First-principles data

magnesium manganese tantalum oxide MgMnTaO₆ in P4₂nm, No. 102; r2SCAN+U; minimum Mn–O interatomic distance: 1.87 Å; minimum Ta–O interatomic distance: 1.95 Å; minimum Mg–O interatomic distance: 2.02 Å
Ni-Cu-Zn compound Ni₁₅CuZn₄ in P4/mmm, No. 123; r2SCAN meta-GGA; minimum Ni–Cu interatomic distance: 2.47 Å; first-neighbor distance r(Ni–Ni): 2.47 Å; minimum Ni–Zn interatomic distance: 2.49 Å